DFT results

According to r2SCANh, Cs2Li2TiSe4 in C222 has an onset of strong absorption (10 per μm) of 3.465 eV, a reflectance at 589 nm of 14.03 %, a refractive index at 589 nm of 2.198, an extinction coefficient at 589 nm of 0.000, a refractive index at 193 nm of 1.782 and an extinction coefficient at 193 nm of 1.229. At the MS0 level, tetragonal scheelite BiVO4 in I41/a shows an onset of strong absorption (10 per μm) of 2.517 eV, a reflectance at 589 nm of 24.86 %, a refractive index at 589 nm of 2.989, an extinction coefficient at 589 nm of 0.000, a refractive index at 193 nm of 2.503 and an extinction coefficient at 193 nm of 1.938. Experiment gives BiVO4 (phase not stated) a refractive index of 2.45 (at 670 nm, mean index). According to SCAN+rVV10, HfTeF2 in Pmmn has an onset of strong absorption (10 per μm) of 2.249 eV, a reflectance at 589 nm of 34.49 %, a refractive index at 589 nm of 3.827, an extinction coefficient at 589 nm of 0.261, a refractive index at 193 nm of 1.701 and an extinction coefficient at 193 nm of 1.487. At the PBEsol level, NaIO3 in Pmn2_1 shows an onset of strong absorption (10 per μm) of 3.045 eV, a reflectance at 589 nm of 16.55 %, a refractive index at 589 nm of 2.372, an extinction coefficient at 589 nm of 0.029, a refractive index at 193 nm of 1.576 and an extinction coefficient at 193 nm of 1.039. As measured, NaIO3 (orthorhombic, Pnma) has a refractive index of 1.74 (at 589 nm, greatest principal value). According to TM, cubic Si3N4 has an onset of strong absorption (10 per μm) of 5.843 eV, a reflectance at 589 nm of 15.96 %, a refractive index at 589 nm of 2.331, an extinction coefficient at 589 nm of 0.000, a refractive index at 193 nm of 3.031 and an extinction coefficient at 193 nm of 0.344. As measured, Si3N4 (amorphous, noncrystalline) has a refractive index of 2.066 (at 413.3 nm).